r2SCAN gives monoclinic Ag3As2O8Sc (space group C2/m) a stiffness matrix element C46 of 13.1 GPa.
r2SCAN gives rhombohedral BaIrLa2 (space group R3m) a stiffness matrix element C11 of 46.6 GPa, a stiffness matrix element C12 of 23.3 GPa, a stiffness matrix element C13 of 11.1 GPa, a stiffness matrix element C33 of 25.2 GPa, a stiffness matrix element C44 of 5.9 GPa and a stiffness matrix element C14 of -1.9 GPa.
r2SCAN+rVV10 gives C5H6N2O5 (space group P-1) a stiffness matrix element C44 of 17.6 GPa, a stiffness matrix element C55 of 20.2 GPa, a stiffness matrix element C66 of 19.2 GPa, a stiffness matrix element C14 of -8.6 GPa, a stiffness matrix element C15 of -2.0 GPa and a stiffness matrix element C16 of -14.3 GPa.
r2SCAN+rVV10 gives monoclinic SSe2Sn6Te3 (space group C2/m) a stiffness matrix element C11 of 92.2 GPa, a stiffness matrix element C12 of 25.3 GPa, a stiffness matrix element C13 of 38.6 GPa, a stiffness matrix element C22 of 91.8 GPa, a stiffness matrix element C23 of 38.7 GPa and a stiffness matrix element C33 of 74.1 GPa.
r2SCAN predicts that TeSeO4 (space group Cc) has a stiffness matrix element C46 of -6.4 GPa.
r2SCAN gives cubic InNb6W (space group Pm-3) a stiffness matrix element C11 of 318 GPa, a stiffness matrix element C12 of 120 GPa and a stiffness matrix element C44 of 61.9 GPa.
r2SCAN+rVV10 gives Rb3BaCe2S6 (space group C2/m) a stiffness matrix element C11 of 76.2 GPa, a stiffness matrix element C12 of 25.0 GPa, a stiffness matrix element C13 of 23.8 GPa, a stiffness matrix element C22 of 76.0 GPa, a stiffness matrix element C23 of 23.5 GPa and a stiffness matrix element C33 of 59.3 GPa.
r2SCAN gives monoclinic BaF7GaZn (space group P21/c) a stiffness matrix element C46 of 9.6 GPa.
r2SCAN+rVV10 gives triclinic C6H12Cl6N8O2P6 (space group P-1) a stiffness matrix element C24 of 3.1 GPa, a stiffness matrix element C25 of 1.2 GPa, a stiffness matrix element C26 of 1.4 GPa, a stiffness matrix element C34 of -1.8 GPa, a stiffness matrix element C35 of -2.2 GPa and a stiffness matrix element C36 of -0.6 GPa.
r2SCAN predicts that monoclinic CaF5Sc (space group C2/c) has a stiffness matrix element C11 of 180 GPa, a stiffness matrix element C12 of 15.6 GPa, a stiffness matrix element C13 of 56.6 GPa, a stiffness matrix element C22 of 139 GPa, a stiffness matrix element C23 of 46.0 GPa and a stiffness matrix element C33 of 116 GPa.
r2SCAN+U gives monoclinic CoF8La2 (space group C2/m) a stiffness matrix element C44 of 21.0 GPa, a stiffness matrix element C55 of 56.3 GPa, a stiffness matrix element C66 of 10.1 GPa, a stiffness matrix element C15 of -16.7 GPa, a stiffness matrix element C25 of 28.4 GPa and a stiffness matrix element C35 of 9.7 GPa.
r2SCAN gives orthorhombic CoMnMo (space group Imma) a stiffness matrix element C44 of 162 GPa, a stiffness matrix element C55 of 153 GPa and a stiffness matrix element C66 of 126 GPa.